First-principles data

DFT-PBEsol run on Pd2RhAl [P4/mmm] finished: lowest zone-center optical phonon frequency (negative if imaginary) = 129.2 cm^-1
DFT-r2SCAN run on Pt8Ga intermetallic [I4/mmm] finished: lowest zone-center optical phonon frequency (negative if imaginary) = 80.06 cm^-1
PET-MAD-S 1.6 (machine-learned potential) run on nickel germanide (NiGe) [Pmmn] finished: lowest zone-center optical phonon frequency (negative if imaginary) = 77.72 cm^-1
SevenNet-0 (machine-learned potential) run on Ta2CoCuAl4 [R-3m] finished: lowest zone-center optical phonon frequency (negative if imaginary) = -37.11 cm^-1
PET-OMat-S (machine-learned potential) run on Zn2OSe [I-42d] finished: lowest zone-center optical phonon frequency (negative if imaginary) = 82.71 cm^-1
PET-OMat-S (machine-learned potential) run on gold silicide (Au7Si) [Fm-3m] finished: lowest zone-center optical phonon frequency (negative if imaginary) = -46.45 cm^-1
DFT-r2SCAN run on Sn3SbO4F3 [R3] finished: lowest zone-center optical phonon frequency (negative if imaginary) = 57.66 cm^-1, one-third of the trace of the high-frequency dielectric tensor = 4.052, n_avg (long-wavelength limit, mean over directions) = 2.013, linear birefringence (e-ray index minus o-ray index) = 0.159
PET-MAD-S 1.6 (machine-learned potential) run on wurtzite InP [P63mc], [1-100] axis strained uniaxially by -0.75% finished: lowest zone-center optical phonon frequency (negative if imaginary) = 53.80 cm^-1, average κL at 300 K = 64.83 W m-1 K-1, lattice contribution to the thermal conductivity normal to the c axis at 300 K = 65.42 W m-1 K-1, c-axis lattice thermal conductivity at 300 K = 63.66 W m-1 K-1, average lattice thermal conductivity of the isotopically pure crystal at 300 K = 65.32 W m-1 K-1; vs experiment: unstrained InP (cubic, F-43m): thermal conductivity = 68 W/(m K) (300 K), thermal conductivity = 70 W/(m K); unstrained InP (zincblende, F-43m): thermal conductivity = 70 W/(m K) (298 K)